DFT results

Crystal, Symmetry, Functional, Remark, Bulk-to-shear modulus ratio, vl [km/s], Transverse sound velocity [km/s], Mean acoustic wave velocity [km/s], Debye temperature TD [K], Minimum lattice thermal conductivity [W/m-K]
Ba2ZnPN, P21/m, r2SCAN+rVV10, -, 1.95, 4.04, 2.23, 2.49, 254, 0.56
BaZn2Ti2O7, "Imm2, #44", r²SCAN, -, 2.84, 5.49, 2.69, 3.02, 386, 1.1
NiPt2Sn4, "C2/m, #12", r²SCAN, "metallic, and in good metals electrons carry most of the heat", 2.95, 3.65, 1.76, 1.98, 215, 0.53
Y2Ga2Al3, "C2/m, #12", r²SCAN, "metallic, and in good metals electrons carry most of the heat", 1.48, 5.75, 3.42, 3.79, 416, 0.95
LaMg2SnN, "P4/mmm, #123", r²SCAN, "metallic, and in good metals electrons carry most of the heat", 1.42, 5.41, 3.26, 3.61, 391, 0.88
Sr8Ca2La, "C2/m, #12", r²SCAN, "metallic, and in good metals electrons carry most of the heat", 1.99, 2.92, 1.60, 1.79, 142, 0.24
YRhCu4, "Cmmm, #65", r²SCAN, "metallic, and in good metals electrons carry most of the heat", 2.36, 5.15, 2.68, 3.00, 364, 0.97
MgFeO(PO4), "Cc, #9", r2SCAN+U, -, 1.93, 7.55, 4.18, 4.65, 623, 1.8
CaNiP4O12, "C2/c, #15", r2SCAN+U, -, 1.69, 5.77, 3.32, 3.69, 471, 1.3
V4O7F5, "P1, #1", r2SCAN+U, -, 0.79, 5.14, 3.53, 3.84, 498, 1.3
ordered LaSn2.5Ge0.5, "I4mm, #107", r²SCAN, "metallic, and in good metals electrons carry most of the heat", 1.97, 3.46, 1.90, 2.12, 210, 0.45
WMoB2, I-4m2, r²SCAN, "metallic, and in good metals electrons carry most of the heat", 1.57, 7.23, 4.24, 4.70, 643, 1.8
WMoTe2Se2, "P-6m2, #187", r2SCAN+rVV10, -, 1.35, 3.30, 2.01, 2.22, 233, 0.50
LiZnAlF6, "P-31c, #163", r²SCAN, -, 1.97, 5.16, 2.84, 3.16, 429, 1.3
C12H10BiCl3N2, "P-1, #2", r2SCAN+rVV10, -, 2.12, 3.64, 1.96, 2.19, 284, 0.80
Ag8Al, I4/mmm, r²SCAN, "metallic, and in good metals electrons carry most of the heat", 3.53, 3.90, 1.77, 1.99, 231, 0.62
UOTe, P4/nmm, r²SCAN, -, 1.44, 3.44, 2.07, 2.29, 248, 0.56
Mg3Hf2ZrN6, C2/m, r²SCAN, -, 1.39, 7.17, 4.35, 4.80, 638, 1.8
Sr4Pd5PtP6, "Immm, #71", r²SCAN, "metallic, and in good metals electrons carry most of the heat", 2.09, 4.94, 2.67, 2.98, 332, 0.80